Compound; Space group; Functional; Remark; Intrinsic σ/τ at 600 K [×10¹⁸ per Ω m s]; Intrinsic σ/τ at 900 K [×10¹⁸ per Ω m s]
hexagonal AuK5P2; P63/mmc; r²SCAN+SOC; The undoped crystal's own electrons and holes change the coefficient by 10 μV/K or more up to 10¹⁸ per cm³ at 600 K and up to 10¹⁹ at 900 K, and the second set's often at heavier doping and lower temperature too. Those values, of which some even have their sign reversed, hang on the gap, and on giving electrons and holes the same relaxation time. r2SCAN usually makes a gap too narrow. HSE06 gives these bands a gap of 1.23 eV; 0.0024; 0.069